Boltzmann equation in PET-MAD, on a structure that the potential relaxed and DFT didn't run on monoclinic AlCa3N3 (P21/c), temperature: 300, grain: 20 finished: proportion of lattice thermal conductivity due to interband phonon tunnelling at room temperature (Boltzmann transport, machine-learned interatomic potential) = 22.31 %, MLIP-BTE ratio of four-phonon to total scattering for heat-conducting modes at room temperature = 5.7 %, thermal-conductivity-weighted median phonon mean free path at room temperature from the BTE with a machine-learning interatomic potential = 18.6 nm, a-axis lattice thermal conductivity at room temperature (BTE, machine-learned potential) = 3.23 W/mK, b-axis lattice thermal conductivity at room temperature (machine-learned interatomic potential, phonon BTE) = 3.22 W/mK, c-axis phonon thermal conductivity κ_ph at room temperature (Boltzmann transport equation, MLFF) = 3.15 W/mK
r2SCAN run on trigonal IrRh2 (P-3m1) finished: R at λ = 450 nm = 77 %, R at λ = 550 nm = 81 %, R at λ = 633 nm = 80 %, R at λ = 650 nm = 80 %
r2SCAN run on Cs4HgP2 (R-3m) finished: lowest ω_opt(Γ) (< 0 if imaginary) = 31.46 cm⁻¹, mean κ_lat (T = 300 K) = 0.661 W/mK, in-plane (⊥ c) lattice thermal conductivity at room temperature = 0.678 W/mK, κ_L along the c axis at room temperature = 0.627 W/mK, mean κ_lat of the monoisotopic crystal at room temperature = 0.661 W/mK
r2SCAN run on tetragonal AlCu3Pt12 (P4/mmm) finished: ε_2 at 0.5 eV excluding the intraband (Drude) term = 132, ε_2 at 0.75 eV excluding the intraband (Drude) term = 81, ε_2 at 1 eV excluding the intraband (Drude) term = 67, ε_2 at 1.25 eV excluding the intraband (Drude) term = 37, ε_2 at 1.5 eV excluding the intraband (Drude) term = 30, ε_2 at 2 eV excluding the intraband (Drude) term = 21
r2SCAN run on orthorhombic AgLuSe2 (P212121) finished: electron DOS effective mass = 1.1 m₀, conduction band effective density of states N_c at room temperature = 2.8e+19 cm^-3, spacing of the two lowest CBs = 0.01 eV, hole effective mass = 0.62 m₀, valence-band density-of-states effective mass = 0.63 m₀, N_V (300 K) = 1.3e+19 cm^-3
HLE17 run on monoclinic Nb2Re2S7Te (Pm), +1.5% axial strain along [010] at fixed cross-section (remark: doubtful: the gap is so narrow that the bands may be inverted) finished: hole effective mass (harmonic mean over directions) = 1.893 m₀
r2SCAN run on cubic GdHg (Pm-3m) finished: logarithmic derivative of the magnetic moment with respect to volume = -0.01, hydrostatic bulk modulus = 68.0 GPa
r2SCAN run on tetragonal AuNbZn (I4mm) finished: bulk modulus K = 162 GPa
r2SCAN+U run on Ni2HfGeO6 (R3) finished: abs(m_spin) on Ni (SOC) = 1.67 μB
HSE06 run on monoclinic BNiSe3 (C2/m) finished: ε_inf = 15.8, refr. index = 3.97, optical birefringence = 1.580, normal-incidence reflectance below the band gap = 0.357, optical polarizability = 17.9 Å³ per formula unit
PBEsol run on rhombohedral Al3Hf2Ni (R-3m) finished: density of states N(E) averaged over approximately E_F ± 0.4 eV = 0.808 states/eV per atom
r2SCAN run on Hf11N12 (P-1), (001) surface finished: molecular H2O adsorption energy (DFT, r2SCAN) = -0.72 eV
r2SCAN+rVV10 run on ZnGa2O4(100) on top of AlInP2(001) [zincblende (100)], lattice match 3 finished: shortest nearest-neighbour distance across the interface = 2.19 Å
r2SCAN run on rhombohedral Mg2PdZn3 (R-3m) finished: ε_2 at 0.5 eV excluding the intraband (Drude) term = 51, ε_2 at 0.75 eV excluding the intraband (Drude) term = 43, ε_2 at 1 eV excluding the intraband (Drude) term = 32, ε_2 at 1.25 eV excluding the intraband (Drude) term = 28, ε_2 at 1.5 eV excluding the intraband (Drude) term = 30, ε_2 at 2 eV excluding the intraband (Drude) term = 20
r2SCAN run on ScMgAg4 (C2/m) finished: ⟨V_Bader⟩(Sc) = 11.4 Å3, ⟨V_Bader⟩(Mg) = 6.2 Å3, ⟨V_Bader⟩(Ag) = 22.9 Å3
r2SCAN+rVV10 run on HgGa2Se3S (P1) finished: pressure coefficient of the band gap dE_g/dP = 45.0 meV/GPa, calculated slope of E_g versus the natural logarithm of volume = -1.90 eV, calculated dE_g^dir/d ln V = -1.90 eV, hydrostatic bulk modulus = 42.2 GPa
r2SCAN run on D03-ordered CoFe3 finished: average linear CTE at 1000 K = 11.9 ppm/°C, average linear CTE at 1300 K = 12.2 ppm/°C
r2SCAN run on Bi5Ru2O12 (C2/m) finished: net spin moment = 0.00 μ_B/atom
r2SCAN run on Sn/AlGaSb2(001) metal-semiconductor junction finished: specific interfacial energy = 0.18 J m-2
r2SCAN run on monoclinic O6PtRuSr2 (C2/m) finished: net spin moment = 0.20 μ_B/atom
r2SCAN run on chalcopyrite BCuS2, biaxial ε_∥ = +3%, (110) plane finished: cell volume per atom = 14.7 A^3/atom
r2SCAN run on cubic BaCa3Ni (Pm-3m) finished: μ_0M_s = 0.026 T, P(E_F) = -34 %
r2SCAN run on trigonal CaPd2SrZn2 (P-3m1) finished: d_NN(Pd–Zn) = 2.53 Å, d_NN(Ca–Zn) = 3.12 Å, d_NN(Sr–Pd) = 3.36 Å
PBEsol run on trigonal Ge2NiPdPt2 (P3m1) finished: density of states N(E) averaged over approximately E_F ± 0.4 eV = 0.366 states/eV per atom
HSE06 run on Ti2TaNbBi2 (P21/m), 2 + 2 superlattice finished: cell volume per atom = 19.4 A^3/atom
r2SCAN+rVV10 run on InSn3Sb (P21/m) finished: bulk modulus K = 48 GPa
r2SCAN+rVV10 run on monoclinic Ca2Cs3PaS6 (C2/m) finished: barycentre of the filled part of the S 3p band referenced to the valence band edge E_v = -1.03 eV
PBE0 run on tetragonal OP2Yb4 (I4/mmm) (remark: 4f levels left out) finished: calculated lowest direct band-gap energy E_dir = 2.556 eV, median optical transition energy = 5.997 eV
HSE06+SOC run on PbTe (P63/mmc) finished: undoped electrical conductivity over relaxation time at room temperature = 9.4 ×10¹⁸ per Ω m s, undoped electrical conductivity over relaxation time at 600 K = 14 ×10¹⁸ per Ω m s, undoped electrical conductivity over relaxation time at 900 K = 21 ×10¹⁸ per Ω m s
LDA run on tetragonal Pt (I4/mmm), (110) surface plane, 11.9 Å thick finished: density of states N(E) averaged over approximately E_F ± 0.2 eV = 1.199 states/eV per atom
r2SCAN run on orthorhombic AuIn2Zn (Amm2) finished: bulk resistivity times mean free path along the axis where the product is largest = 12.0 ×10⁻¹⁶ Ω m²
r2SCAN run on hexagonal CGeTaV (P-6m2) finished: Ta 5d contribution to N(E_F) in states per eV per Ta atom = 0.42, V 3d contribution to N(E_F) in states per eV per V atom = 0.80, Ge 4s contribution to N(E_F) in states per eV per Ge atom = 0.031, Ge 4p contribution to N(E_F) in states per eV per Ge atom = 0.19, C 2p contribution to N(E_F) in states per eV per C atom = 0.081